First-principles data

rhombohedral Ca<sub>2</sub>Mg<sub>2</sub>Cu<sub>6</sub>Zn<sub>9</sub> (space group R-3m, #166), (10-14) facet / r2SCAN / surface energy γ: 1.1 J/m^2
Ba3Mo2O8 (space group C2/c) / r2SCAN / maximum atomic magnetic moment μ<sub>max</sub>: 0.36 μ_B / spontaneous magnetization: 0.00 T / energy by which FM order is favored over the best competing order: -15 meV per magnetic atom